Computed values

| Compound | Symmetry | Method | ρλ along the worst axis [×10⁻¹⁶ Ω m²] | Degree of transport spin polarisation [%] |
|---|---|---|---|---|
| Zr6MoCo5 | Cmmm, #65 | r²SCAN | 14.9 | 2 |